{"compound": "CdCS3", "space_group": "R-3c", "method": "PBEsol", "unit cell volume (hexagonal axes, Z = 6) [Å³]": 587.7}
{"compound": "CrMnRuIn", "space_group": "F-43m", "method": "r²SCAN", "unit cell volume [Å³]": 250.1, "number of atoms in the cell": 16, "volume per atom [Å³]": 15.63}
{"compound": "NiCr₂ZrO₆", "space_group": "P-3m1", "method": "r2SCAN+U", "unit cell volume [Å³]": 127.5, "number of atoms in the cell": 10}
{"compound": "ZrSeTe", "space_group": "P-6m2", "method": "rev-vdW-DF2", "unit cell volume [Å³]": 166.9, "number of formula units Z": 2, "volume per atom [Å³]": 27.82}
{"compound": "AgInSn", "space_group": "F-43m", "method": "WC", "unit cell volume (12 atoms) [Å³]": 295.1}
{"compound": "La₂O₂Te (lanthanum oxytelluride)", "space_group": "I4/mmm", "method": "revPBE", "unit cell volume (10 atoms) [Å³]": 231.3, "volume per atom [Å³]": 23.13}
{"compound": "Sn₃GeO₈", "space_group": "Cmmm", "method": "MACE-MPA-0 (machine-learned potential)", "unit cell volume [Å³]": 283.5, "number of formula units Z": 2}
{"compound": "ScZr2PdCu2Al3", "space_group": "Amm2", "method": "HSEsol", "unit cell volume (18 atoms) [Å³]": 299.3}
{"compound": "BiInTe", "space_group": "P-3m1", "method": "HSE06", "unit cell volume [Å³]": 227.0, "number of atoms in the cell": 6, "volume per atom [Å³]": 37.83}
{"compound": "rock-salt ZrC", "space_group": "Fm-3m", "method": "r2SCAN+rVV10", "unit cell volume [Å³]": 104.2, "number of atoms in the cell": 8, "volume per atom [Å³]": 13.03}
{"compound": "NiCrSb2", "space_group": "P63/mmc", "method": "r²SCAN", "remark": "not the ground state", "unit cell volume (8 atoms) [Å³]": 158.9}
{"compound": "NaPbLaBr₆", "space_group": "P3", "method": "MACE-MPA-0 (machine-learned potential)", "unit cell volume [Å³]": 267.1, "number of atoms in the cell": 9}